At the r2SCAN+rVV10 level, C6H9N3O5S (#9) shows an energy above hull of 354 meV/atom, a cohesive energy of 4.46 eV/atom and a density of 1.69 g/cm³.